At the DFT-PBEsol level, LaRhPdIn2 [P4/nmm] shows a formation energy of -0.59 eV per atom.
At the DFT (r2SCAN) level, La₆Pd₂PtN [P2₁/c] shows a formation energy of -0.87 eV per atom.
At the DFT (r2SCAN) level, HfZr₂TaN₄ [P2/m] shows a formation energy of -1.70 eV per atom.
At the r²SCAN+rVV10 level, Mn₂Sc₂S₅ [I-4] shows a formation energy of -1.71 eV per atom.
According to DFT (r2SCAN), Li3Pt [Fm-3m] has a formation energy of -0.42 eV per atom.
According to rev-vdW-DF2, MoWS4 [P-6m2] has a formation energy of -1.00 eV per atom.
At the DFT (r2SCAN) level, Nb4ZnSi [P4/mcc] shows a formation energy of -0.34 eV per atom.
According to DFT (r2SCAN), YAgAuSi₂ [I-4m2] has a formation energy of -0.52 eV per atom.
According to SevenNet-0 (machine-learned potential), Lu3O [P63/mcm] has a formation energy of -1.60 eV per atom.
At the r²SCAN+U level, Li₆Co₂OF₁₁ [P1] shows a formation energy of -2.61 eV per atom.
According to PET-OMAD-S (machine-learned potential), HgSnSTe [P2/m] has a formation energy of -0.21 eV per atom.
At the DFT (r2SCAN) level, Cd4HgS4Se [R3m] shows a formation energy of -0.69 eV per atom.
At the r²SCAN+rVV10 level, La₄PtTe₂Se [P2/m] shows a formation energy of -1.78 eV per atom.
At the SevenNet-0 (machine-learned potential) level, MnIrCoSn [F-43m] shows a formation energy of -0.17 eV per atom.
At the r²SCAN+D3(BJ) level, Bi₆Se₄S₂Te₃ [P-1] shows a formation energy of -0.35 eV per atom.
At the DFT (r2SCAN) level, Dy₂Ru₃Ga₉ [Cmcm] shows a formation energy of -0.59 eV per atom.
At the DFT (LDA) level, ordered Si₀.₅Ge₀.₃₇₅Sn₀.₁₂₅ [Cmm2] (remark: doubtful: it includes the strain energy of another functional's geometry) shows a formation energy of 0.07 eV per atom.
According to DFT (r2SCAN), La₃Mo₂N₆ [I4/mmm] has a formation energy of -1.26 eV per atom.
According to DFT-PBEsol, LuFeC2 [P4/nmm] has a formation energy of -0.32 eV per atom.
According to r²SCAN+rVV10, Ti₃Zn₃N [Fd-3m] has a formation energy of -0.83 eV per atom.
According to WC, CsRbLi₂BrCl₃ [Cm] (remark: doubtful: it includes the strain energy of another functional's geometry) has a formation energy of -1.89 eV per atom.
At the DFT (r2SCAN) level, Eu₂NiCuAs₂ [P-6m2] shows a formation energy of -1.00 eV per atom.
According to hybrid DFT (HSE06), Zr₃TaC₂N₂ [R-3m] has a formation energy of -1.41 eV per atom.
According to PET-OMat-S+D3(BJ) (machine-learned potential), AgHg₂TlTe₄ [I-42m] has a formation energy of -0.06 eV per atom.
At the DFT (r2SCAN) level, Pu₃Pd₄ [R-3] shows a formation energy of -0.65 eV per atom.
At the DFT (r2SCAN) level, LiAl₃Si₆ [Cmmm] shows a formation energy of 0.04 eV per atom.
At the LAK level, ZrSc₂Pt₃Pd₃In₃ [Imm2] (remark: doubtful: it includes the strain energy of another functional's geometry) shows a formation energy of -0.88 eV per atom.
According to PET-OMAD-S (machine-learned potential), InAl₂P₂Bi [Cm] has a formation energy of -0.21 eV per atom.
At the DFT (r2SCAN) level, Dy₅Si₃B [P6₃/mcm] shows a formation energy of -0.62 eV per atom.
According to DFT (LDA), ZnIn2Se4 [P-42m] has a formation energy of -0.56 eV per atom.
At the B3LYP level, cerium dialuminide [Fd-3m] shows a formation energy of -0.61 eV per atom. Measurements on CeAl2 (Fd-3m) find a formation enthalpy of -175.73 kJ/mol (298 K).
According to AM05, IrPtSi₂ [Pmn2₁] (remark: doubtful: it includes the strain energy of another functional's geometry) has a formation energy of -0.81 eV per atom.